## Ca$_2$CuZn$_2$Sb$_3$ (#194)
r2SCAN+rVV10 results
3d-projected electron count per Cu site in the occupied bands: 9.8
occupied Cu 3d band center relative to the Fermi level: -3.40 eV
3d-projected electron count per Zn site in the occupied bands: 10
occupied Zn 3d band center relative to the Fermi level: -8.02 eV
5s-projected electron count per Sb site in the occupied bands: 1.8
occupied Sb 5s band center relative to the Fermi level: -10.06 eV

## HfNb$_2$VC$_4$(100) (#139), 6.6 Å thick
r2SCAN results
work function Φ: 3.42 eV